{"formula": "Zr5O2N5", "sg": "Cm", "xc": "r2SCAN", "unit cell volume [Å³]": 574.6, "number of atoms in the cell": 48}
{"formula": "HfSn5N8", "sg": "R-3m", "xc": "PET-OMat-S (machine-learned potential)", "unit cell volume (hexagonal axes, 42 atoms) [Å³]": 571.9}
{"formula": "MgBi2TiO6", "sg": "R3", "xc": "LDA", "unit cell volume (hexagonal axes, Z = 3) [Å³]": 360.3}
{"formula": "CoRhNi2Cu2", "sg": "Pmm2", "xc": "PET-OMat-S (machine-learned potential)", "unit cell volume [Å³]": 70.67, "number of formula units Z": 1}
{"formula": "wurtzite InSb", "xc": "BLYP", "unit cell volume [Å³]": 157.9, "number of atoms in the cell": 4}
{"formula": "Sn4S6TeSe", "sg": "Cm", "xc": "HSE06+D3(BJ)", "unit cell volume [Å³]": 568.3, "number of formula units Z": 2}
{"formula": "lithium lanthanum scandium oxide (Li2LaScO4)", "sg": "I-42m", "xc": "HSE06", "unit cell volume [Å³]": 195.0, "number of formula units Z": 2, "volume per atom [Å³]": 12.19}
{"formula": "BGaAl3As5", "sg": "Imm2", "xc": "LDA", "unit cell volume (20 atoms) [Å³]": 407.5}
{"formula": "NbMoGe2Si2", "sg": "P1", "xc": "SevenNet-l3i5 (machine-learned potential)", "unit cell volume (Z = 1) [Å³]": 89.61}
{"formula": "Cu2SeS", "sg": "P-4m2", "xc": "r2SCAN+rVV10", "unit cell volume [Å³]": 73.48, "number of formula units Z": 1}
{"formula": "cesium yttrium sulfide (CsYS2)", "sg": "P6_3/mmc", "xc": "HISS", "unit cell volume (8 atoms) [Å³]": 230.1}
{"formula": "SiGe", "sg": "P-3m1", "xc": "MACE-MPA-0 (machine-learned potential)", "unit cell volume [Å³]": 87.59, "number of formula units Z": 2, "volume per atom [Å³]": 21.90}
{"formula": "Li9NTe3", "sg": "Pm-3m", "xc": "PBEsol", "unit cell volume [Å³]": 219.2, "number of atoms in the cell": 13}
{"formula": "Nb-Cu compound NbCu3", "sg": "Pm-3m", "xc": "PBEsol", "unit cell volume [Å³]": 53.75, "number of formula units Z": 1}
{"formula": "rubidium iridium nitride (Rb2IrN2)", "sg": "P-3m1", "xc": "r2SCAN", "unit cell volume [Å³]": 127.0, "number of atoms in the cell": 5}
{"formula": "rock-salt LaS", "xc": "PET-OMAD-S (machine-learned potential)", "unit cell volume [Å³]": 197.6, "number of atoms in the cell": 8}